InGaCl6 (C2) by PET-MAD-S 1.6+D3(BJ) (machine-learned potential) → unit cell volume (16 atoms) 393.6 Å³
intermetallic BaMgPdCd (Cm) by MACE-MPA-0 (machine-learned potential) → unit cell volume 232.8 Å³, number of atoms in the cell 8
ClCsITl (P4mm) by DFT (PBE) → unit cell volume 193.0 Å³, number of atoms in the cell 4, volume per atom 48.25 Å³
TlIn5I6 (C2/m) by r²SCAN+rVV10 → unit cell volume (24 atoms) 982.8 Å³